DFT results

r2SCAN+U gives PdCrF6 (P-1, #2) a bulk modulus of 50 GPa.
r2SCAN+rVV10 gives BaMg2P2 (10-11) (P-3m1) deposited on BaMg2Sb2 (0001) (P-3m1) a work of separation of 0.772 J/m², a shortest distance across of 2.50 Å and an interface dipole of -0.949 eV.
PET-OMat-S (machine-learned potential) gives CrPt6Sn (P4/mmm) a volume of 15.9 Å³ per atom.
r2SCAN+U predicts that Rb2CrCl5·H2O (Pnma) has an electron mass (along b) of 2.6 m_e, an electron mass (along a) of 16 m_e and an electron mass (along c) of 24 m_e.